Calculated properties

intermetallic Ag<sub>3</sub>Cu in I4/mmm, tetragonal by r2SCAN+rVV10 -> volume of the conventional unit cell 124.8 Å³, number of atoms in the cell 8